{"formula": "Bi3MnNb12O36", "sg": "P1", "xc": "DFT (r2SCAN)", "remark": "the magnetic order is undecided", "net magnetic moment [μB per formula unit]": 4.00}
{"formula": "CaTiSeO6", "sg": "P-31m", "xc": "LAK", "remark": "another spin order may be lower", "net magnetic moment [μB per formula unit]": 0.53}
{"formula": "Y₆GaSe₅", "sg": "#12", "xc": "r2SCAN+rVV10", "net magnetic moment [μB per formula unit]": 0.00}
{"formula": "Zr2Nb4Mn12Ga9C9", "sg": "C2/m", "xc": "DFT (r2SCAN)", "net magnetic moment [μB per formula unit]": 0.00}
{"formula": "TiFeOsGe", "sg": "#216", "xc": "DFT (r2SCAN)", "net magnetic moment [μB per formula unit]": 0.00}
{"formula": "AcBiO₂Te", "sg": "#107", "xc": "r2SCAN+rVV10", "net magnetic moment [μB per formula unit]": 0.00}
{"formula": "SbFeO₃", "sg": "#160", "xc": "DFT-PBE", "net magnetic moment [μB per formula unit]": 0.00}
{"formula": "KNiV₂O₇", "sg": "#13", "xc": "PBE+U", "remark": "another spin order may be lower", "net magnetic moment [μB per formula unit]": 1.00}
{"formula": "Pb2MgWO6", "sg": "Fm-3m", "xc": "DFT (r2SCAN)", "net magnetic moment [μB per formula unit]": 0.00}
{"formula": "AuCrO2", "sg": "R-3m", "xc": "rSCAN", "remark": "not the ground state", "net magnetic moment [μB per formula unit]": 3.0}
{"formula": "Cr₃Ni₂Rh₆", "sg": "#2", "xc": "DFT (r2SCAN)", "net magnetic moment [μB per formula unit]": 0.00}
{"formula": "Hf(CN₂)₂", "sg": "#15", "xc": "DFT (r2SCAN)", "net magnetic moment [μB per formula unit]": 0.00}
{"formula": "Rb₂PuCl₆", "sg": "#164", "xc": "DFT-PBEsol", "remark": "another spin order may be lower", "net magnetic moment [μB per formula unit]": 4.00}
{"formula": "Ti₅Ge", "sg": "#189", "xc": "DFT (r2SCAN)", "net magnetic moment [μB per formula unit]": 0.00}
{"formula": "PbFe₂I₆", "sg": "#12", "xc": "DFT (r2SCAN)", "remark": "another spin order may be lower", "net magnetic moment [μB per formula unit]": 8.00}
{"formula": "MgRhCo₂C", "sg": "#123", "xc": "hybrid DFT (HSE06)", "remark": "other calculations of this phase find no net moment", "net magnetic moment [μB per formula unit]": 2.70}
{"formula": "KMgP", "sg": "#129", "xc": "DFT (r2SCAN)", "net magnetic moment [μB per formula unit]": 0.00}
{"formula": "Li₃Pb", "sg": "#225", "xc": "r2SCAN+rVV10", "net magnetic moment [μB per formula unit]": 0.00}
{"formula": "La₃Sc₅O₁₂", "sg": "#230", "xc": "hybrid DFT (HSE06)", "net magnetic moment [μB per formula unit]": 0.00}
{"formula": "Mn₂FeBe₃", "sg": "#194", "xc": "DFT (r2SCAN)", "net magnetic moment [μB per formula unit]": 0.00}
{"formula": "HoSbO₄", "sg": "#2", "xc": "r2SCAN+rVV10", "remark": "4f moments left out", "net magnetic moment [μB per formula unit]": 0.00}
{"formula": "BaSrCuSi₂O₇", "sg": "#4", "xc": "r2SCAN+D4", "remark": "another spin order may be lower", "net magnetic moment [μB per formula unit]": 1.00}
{"formula": "Li₅AlS₄", "sg": "#11", "xc": "hybrid DFT (HSE06)", "net magnetic moment [μB per formula unit]": 0.00}
{"formula": "MoWAu₁₀", "sg": "#12", "xc": "PBEsol+SOC", "remark": "another spin order may be lower", "net magnetic moment [μB per formula unit]": 1.48}
{"formula": "YZrN2", "sg": "R-3m", "xc": "r2SCAN+rVV10", "net magnetic moment [μB per formula unit]": 0.00}
{"formula": "BaLu₂Sn₂Se", "sg": "#59", "xc": "r2SCAN+rVV10", "net magnetic moment [μB per formula unit]": 0.00}
{"formula": "As8Te3", "sg": "R-3m", "xc": "r2SCAN+rVV10", "net magnetic moment [μB per formula unit]": 0.00}
{"formula": "Gd₇Pt₆Bi₇", "sg": "#146", "xc": "DFT (r2SCAN)", "net magnetic moment [μB per formula unit]": 7.0}
{"formula": "Fe₆AlSi", "sg": "#187", "xc": "WC", "remark": "another spin order may be lower", "net magnetic moment [μB per formula unit]": 12.22}
{"formula": "Pt₆AuSb", "sg": "#225", "xc": "rev-vdW-DF2", "net magnetic moment [μB per formula unit]": 0.00}
{"formula": "KSn₂Sb₂", "sg": "#166", "xc": "DFT (r2SCAN)", "net magnetic moment [μB per formula unit]": 0.00}
{"formula": "TaMoB₂", "sg": "#38", "xc": "DFT (r2SCAN)", "net magnetic moment [μB per formula unit]": 0.00}